At the r2SCAN meta-GGA level, HfRuRh2In2 [P4mm, no. 99] (partner: GaN(10-10), face: (0 0 1)) shows a r2SCAN-calculated adhesion work W_adh at the interface with GaN(10−10) of 2.05 J m-2 and a r2SCAN adhesion-to-cohesion ratio on the (10−10) surface of GaN of 0.55.